Simulation summary

CaAu2Sn3 [C2/m] by r²SCAN => V$_{zz}$(Ca) 1.75 ×10²¹ V/m², EFG asymmetry parameter η at the Ca site 0.15, unsigned quadrupole coupling constant (QCC) of Ca 1.73 MHz, highest nuclear quadrupole resonance frequency of calcium 0.370 MHz
NiAu [P4/nmm], at 4 GPa by EAM (force field) => lowest q = 0 optical phonon frequency ν$_{opt}$ (minus sign if imaginary) 82.17 cm^-1
hexagonal ZrNbMoMn$_3$ [P6$_3$mc, No. 186], double counting: fixed, bands: r2scan, kelvin: 600 by r2SCAN+DMFT at 600 K with a fixed double counting => share of the density of states projected onto magnetic ions at the poorer gap edge in dynamical mean-field theory (0 if there is no gap or a wide band sets it) 0.00 %
KPd2S3 [R-3m] by r²SCAN => ab-plane effective electron mass 0.40 m_e, electron effective mass along [001] 0.95 m_e
triclinic CdCON$_2$H$_4$Cl$_2$ [P-1, No. 2], O$_{\mathrm{N}}$, site 2i at 0.23 0.84 0.42 by r2SCAN+rVV10 with HSE06 band edges => ZPL (h⁺ capture at q = 0) 3.77 eV, reorganization energy for hole capture by the q = 0 defect 1.49 eV, average vibrational quantum for hole capture by a center of charge 0 35 meV, lower-bound Huang-Rhys factor for capture of a hole by the defect with charge 0 42.6, classical barrier ΔE$_b$ for non-radiative hole capture in the 0 charge state 0.88 eV, luminescence band maximum for radiative capture of a hole by the defect with charge 0 2.28 eV
rhombohedral CrS$_2$ (chromium disulfide) [R3m, No. 160], at 300 K by r2SCAN+rVV10 => 100 × F$_{cubic}$/F$_{harmonic}$ at classical thermal displacements 15, percentage contribution of four-phonon processes to the scattering of heat-carrying phonons 3, percent of lattice heat conduction due to interband phonon tunneling 0.00
monoclinic K$_2$TiBr$_4$Cl$_2$ [C2/m, No. 12] by r2SCAN+rVV10 => conduction-band effective mass 2.80 m_e
tetragonal YRh$_2$B$_2$ [I4/mmm, No. 139] by r²SCAN => mean Bader atomic volume of yttrium 14.3 Å3, mean Bader atomic volume of rhodium 16.4 Å3, mean Bader atomic volume of boron 10.8 Å3
trigonal TiPt$_3$S$_8$ [P-3m1, No. 164] by r2SCAN+D3(BJ) => lowest q = 0 optical phonon frequency ν$_{opt}$ (minus sign if imaginary) 22.55 cm^-1
orthorhombic ZnV$_2$S$_4$ [Ima2, No. 46] by r²SCAN => mean Bader atomic volume of zinc 13.2 Å3, mean Bader atomic volume of vanadium 9.7 Å3, mean Bader atomic volume of sulfur 23.2 Å3
Mg3CdO4 [Pmmm] by r²SCAN => specific isochoric heat capacity c$_v$ at T = 298 K 0.636 J g⁻¹ K⁻¹
NiAl5, (110) film, about 8 Å thick, with Co for the outermost Al by MS-B86bl => magnetic moment per atom 0.60 Bohr magnetons per atom
orthorhombic Pt$_5$Ag$_3$ [Amm2, No. 38] by r²SCAN => C44 74.4 GPa, C55 36.6 GPa, C66 80.1 GPa
PdCoO$_2$ on top of α-Ga$_2$O$_3$(0001) by r²SCAN => energy per unit interface area 0.08 J/m2
hexagonal Ta$_6$CoAs$_2$ [P-62m, No. 189] by r²SCAN => imaginary part of the interband dielectric function at 0.5 eV 91, imaginary part of the interband dielectric function at 0.75 eV 59, imaginary part of the interband dielectric function at 1 eV 51, imaginary part of the interband dielectric function at 1.25 eV 29, imaginary part of the interband dielectric function at 1.5 eV 28, imaginary part of the interband dielectric function at 2 eV 23
anti-ThCr2Si2-type Er$_2$BiO$_2$ by r²SCAN => Er 5d projected DOS at the Fermi level (states/eV per Er atom) 0.051, Bi 6s projected DOS at the Fermi level (states/eV per Bi atom) 0.015, Bi 6p projected DOS at the Fermi level (states/eV per Bi atom) 0.39, O 2p projected DOS at the Fermi level (states/eV per O atom) 0.009
hexagonal Dy$_3$CuGeS$_7$ [P6$_3$, No. 173] by r²SCAN => ε$_∞$ 7.13, lattice contribution to the permittivity ε$_{latt}$ 8.00, refractive index (RI) 2.67, birefringence δ 0.040, below-bandgap Fresnel reflectance 0.207, electronic polarisability 39.1 Å³ per formula unit
orthorhombic Ti$_5$Zr [Amm2, No. 38] by GGA-PBEsol => volume 17.7 Å³ per atom
trigonal CaCoRuO$_6$ [P312, No. 149] by PBEsol+U (remark: signs depend on the cell's orientation) => d$_{14}$ -10.4 pC/N, d$_{22}$ -6.1 pC/N
orthorhombic CsU$_2$O$_6$ [Imma, No. 74] by r2SCAN+U => C44 53.5 GPa, C55 45.9 GPa, C66 37.5 GPa
orthorhombic LaPdGa$_2$Si [Imm2, No. 44] by GGA-PBEsol => density of electronic states g(E) within roughly 0.2 eV on either side of the Fermi level 0.253 states/eV per atom, Voigt–Reuss–Hill shear modulus 47.88 GPa, Young's modulus E in the Hill approximation 124.8 GPa, isotropically averaged Drude plasma energy 3.804 eV, ⟨ρλ⟩ (orientational average) 22.45 10⁻¹⁶ Ω m², Poisson's ratio (Voigt–Reuss–Hill average) 0.304
monoclinic TlSbP$_2$S$_6$ [P2$_1$, No. 4], N$_{\mathrm{S}}$, site 2a at 0.17 0.41 0.52, in the growth that favours it most by r2SCAN+rVV10 with HSE06 band edges (remark: further charges may be stable) => midgap formation energy 1.30 eV
Sc4AuCBi [Cmcm] by r²SCAN => ε$_1$ at 633 nm 9.4, absorptive part ε$_2$ of the complex permittivity for 633 nm light 12
Lu3Au3Sb4 [I-43d] by r²SCAN => G 41.4 GPa, E-modulus 108 GPa, ν 0.30, density 11.3 g cm⁻³, bulk modulus B 90.1 GPa, universal anisotropy 0.00